Simulation summary

anti-Th3P4-type Y4Sb3 (211) surface, outermost layer Y, subsurface Sb by r2SCAN+rVV10 => E_vac − EF 2.6 eV
CuGd (100) surface (space group Pm-3m), outermost layer Cu, subsurface Gd by DFT-r2SCAN => E_vac − EF 4.3 eV
copper manganese arsenide (210) surface (space group Pnma), outermost layer As, subsurface Mn by DFT-r2SCAN => E_vac − EF 4.3 eV
ZrY3N4 (010) surface (space group Cmmm), outermost layer YZrN2, subsurface N by DFT-r2SCAN => E_vac − EF 2.0 eV
In3Te (space group Pnma), (110) surface, 8.8 Å film by DFT-r2SCAN => E_vac − EF 3.8 eV
Pd5Mo (010) surface (space group Cmmm), 5.8 Å film by r2SCAN+SOC => E_vac − EF 4.4 eV
Sc5Ca2O9 (311) surface (space group C2/m) by DFT-r2SCAN => E_vac − EF 2.6 eV
Zn12Sc (100) surface (space group I4/mmm), outermost layer a half layer of Zn, subsurface Zn and 4 Zn by DFT-r2SCAN => E_vac − EF 4.4 eV
AgAu8 (110) surface (space group I4/mmm), 12.2 Å film by DFT (LDA) => E_vac − EF 5.2 eV
Al2ZnY3 (100) surface (space group P4/mmm), outermost layer a half layer of ZnAl2, subsurface 3 Y by DFT-r2SCAN => E_vac − EF 3.8 eV
Sr6Li23 (110) surface (space group Fm-3m), outermost layer Li11Sr2, subsurface 2 Li by DFT-r2SCAN => E_vac − EF 3.0 eV
Cu3Sc3SiGe2 (10-10) surface (space group P-62m), 11.1 Å film by DFT-r2SCAN => E_vac − EF 3.1 eV